| Crystal | Space group | Functional | Remark | Bulk over shear modulus | Longitudinal sound speed [km/s] | Transverse sound speed [km/s] | Mean sound speed [km/s] | Debye temperature [K] | Minimum lattice thermal conductivity [W/(m K)] |
|---|---|---|---|---|---|---|---|---|---|
| InNbF6 | R-3m | r2SCAN meta-GGA | - | 3.16 | 2.65 | 1.25 | 1.41 | 163 | 0.44 |
| Mn3PdP2 | Pmc2_1 | r2SCAN meta-GGA | metallic, and in good metals electrons carry most of the heat | 1.92 | 4.99 | 2.77 | 3.08 | 379 | 1.0 |
| C14H10CuN6O4 | Cc | r²SCAN+rVV10 | - | 3.57 | 4.04 | 1.83 | 2.06 | 278 | 0.88 |
| Y8P3NS3 | R-3m | r2SCAN meta-GGA | metallic, and in good metals electrons carry most of the heat | 1.51 | 6.12 | 3.63 | 4.02 | 424 | 0.94 |